At the QSGW level, zircon-type yttrium arsenate (at the r²SCAN equilibrium geometry) shows a computed energy band gap of 8.56 eV.
At the r2SCAN+rVV10 level, C9H14O5 [P21, monoclinic] shows a computed energy band gap of 4.53 eV.
According to HSE, double perovskite MgCa2TeO6 has a computed energy band gap of 5.18 eV.
At the GGA-PBEsol level, Sc2Ni2In [Cmmm] shows a computed energy band gap of 0.00 eV.
At the r²SCAN level, AlMn5Ti2B2 [P4/mbm, tetragonal] shows a computed energy band gap of 0.00 eV.
At the HSE level, Ba2SiSe2S2 [P21/m, monoclinic] shows a computed energy band gap of 3.40 eV.
At the r2SCAN+U level, RbCrF4 [C2/c] shows a computed energy band gap of 3.24 eV.
At the evGW0@r2SCAN level, SnCdAg2Se4 [I-42m, tetragonal] shows a computed energy band gap of 0.56 eV.
At the mTASK level, AlNiTlF6 [P312, trigonal] ((0001) biaxial strain, ε = +2.4%) shows a computed energy band gap of 3.87 eV.
At the r²SCAN level, Sc2Hf3Ge4 [Pnma] shows a computed energy band gap of 0.00 eV.
At the HSE level, NaFeSO4F [C2/c, monoclinic] shows a computed energy band gap of 4.45 eV.
At the HSE level, Ac4O4Se3 [Amm2, orthorhombic] shows a computed energy band gap of 2.29 eV.
According to HSE, SnCuSbTe3 [P21/m, monoclinic] has a computed energy band gap of 0.00 eV.
According to HSE, Ga2EuSi2O8 [P-3, trigonal] has a computed energy band gap of 2.15 eV.
According to r²SCAN, TiNb2Zn [P4mm] has a computed energy band gap of 0.00 eV.
At the GGA-PBEsol level, MgSrNI [P63mc, hexagonal] shows a computed energy band gap of 1.59 eV.
At the r2SCANh level, CdMgSe2 [P-4m2, tetragonal] shows a computed energy band gap of 2.59 eV.
According to r²SCAN, Fr2AmO4 [I4/mmm] has a computed energy band gap of 0.40 eV.
According to HSE, BiCu3S4 [Pmn21] has a computed energy band gap of 0.00 eV.
According to HSE, BiYMg2O6 [R3, rhombohedral] has a computed energy band gap of 3.40 eV.
At the PBE0 level, α-iron tetraphosphide [P21/c, monoclinic] shows a computed energy band gap of 2.67 eV. Experimentally, it has a band gap of 0.32 eV (monoclinic, 300 K, thermal gap, twice the resistivity activation energy, resistivity vs temperature).
At the HSE level, In5PAsSb3 [R3m, rhombohedral] shows a computed energy band gap of 0.00 eV.
At the HISS level, NbGe2 (niobium digermanide) [I4/mmm, tetragonal] ((001) biaxial strain, ε = +0.75%) shows a computed energy band gap of 0.00 eV. As measured, unstrained NbGe2 (CrSi2 type, P6222) has a band gap of 0 eV (metallic, no gap).
According to HSE, La8NTe3S3 [R-3m, rhombohedral] has a computed energy band gap of 0.00 eV.